Calculated properties

Formula & Space group & Method & Electron-phonon coupling λ with 0.1 holes per atom in r2SCAN & Logarithmic mean energy of the phonons that couple with 0.1 holes per atom in r2SCAN [meV] & Superconducting temperature by anisotropic theory with 0.1 holes per atom in r2SCAN [K] & Superconducting temperature with 0.1 holes per atom in r2SCAN [K] \\
\hline
Zn2SeS & I-42d & r²SCAN & 0.23 & 13.8 & 0.0 & 0.0 \\